Simulation summary

orthorhombic Ag₅Al₅Sr₂ (Amm2); r²SCAN; ΔH_f: -0.29 eV atom⁻¹
trigonal C₃Ge₂Sn₅ (P3m1); r²SCAN; ΔH_f: 0.70 eV atom⁻¹
La3SmN4 (P2/c); r²SCAN; ΔH_f: -1.56 eV atom⁻¹
L12 trinickel aluminide, NSP calculation; r²SCAN; ΔH_f: -0.40 eV atom⁻¹; vs experiment: Ni3Al (L1_2, Pm-3m): formation enthalpy = -37.5 kcal/mol
Co4Sn5 (P21/m); r²SCAN; ΔH_f: 0.23 eV atom⁻¹
orthorhombic silver pyrovanadate (Ag₄V₂O₇) (Pbca); r²SCAN+D4; ΔH_f: -1.50 eV atom⁻¹
(NH4)2Pt(C2O4)2·2H2O (P21/c); r²SCAN+rVV10; ΔH_f: -0.90 eV atom⁻¹
α-NaVO3 (C2/c); LAK; ΔH_f: -2.56 eV atom⁻¹; vs experiment: formation enthalpy = -1147 kJ/mol, or -2.378 eV/atom (monoclinic, 298 K)